Calculated properties

We ran r2SCAN+rVV10 on monolayer HfS2 on Rh(110) (remark: the sheet didn't stay whole) and found that its ideal work of separation (unrelaxed) is 2.216 J/m2, its interlayer distance is 1.664 Å and its contact work function is 4.551 eV.